{"compound": "Hf5CuSn3", "space_group": "P63/mcm", "system": "spin-orbit: if heavy", "method": "the Boltzmann equation for a metal (r2SCAN, scaled by Ziman's formula, with PBEsol's spin-orbit correction)", "phonon-limited resistivity at 77 K from the Ziman formula (r2SCAN, including any spin-orbit correction) [uOhm cm]": 35.83}
{"compound": "In2Pd8Sb", "space_group": "P4/mmm, #123", "method": "the Boltzmann equation for a metal (r2SCAN, scaled by Ziman's formula, with PBEsol's spin-orbit correction)", "phonon-limited resistivity at 77 K from the Ziman formula (r2SCAN, including any spin-orbit correction) [uOhm cm]": 2.04}
{"compound": "Lu3Ge2Si2", "space_group": "Immm", "system": "spin-orbit: if heavy", "method": "the Boltzmann equation for a metal (r2SCAN, scaled by Ziman's formula, with PBEsol's spin-orbit correction)", "phonon-limited resistivity at 77 K from the Ziman formula (r2SCAN, including any spin-orbit correction) [uOhm cm]": 5.36}
{"compound": "TaGe", "space_group": "P213, #198", "method": "the Boltzmann equation for a metal (r2SCAN, scaled by Ziman's formula, with PBEsol's spin-orbit correction)", "phonon-limited resistivity at 77 K from the Ziman formula (r2SCAN, including any spin-orbit correction) [uOhm cm]": 3.73}